First-principles data

| Formula | Symmetry | Case | measured | Method | Result |
|---|---|---|---|---|---|
| Cu3ScO6 | Cmmm | at 300 K | - | r2SCAN | frequency ω at which the normalized cumulative κL of 100 nm grains reaches 50% 101 1/cm; frequency ω at which the normalized cumulative κL of 100 nm grains reaches 90% 329 1/cm |
| tetragonal Ag1 Mn1 Zn2 | P4/mmm | - | - | r2SCAN | absorptive part of the interband relative permittivity at 3 eV 8.7; absorptive part of the interband relative permittivity at 5 eV 6.0 |
| trigonal La1 O6 Sb1 Si1 | P312 | - | - | evGW0 from r2SCAN | evGW0 direct band gap 7.36 eV |
| tetragonal N1 Ta1 | I4₁md | +2.4% equibiaxial strain in (001), other strain components zero | unstrained N1 Ta1 (ε, hexagonal B35): band gap = 0 eV (a metal, no gap) | HSE06 | theoretical band-gap energy 1.08 eV |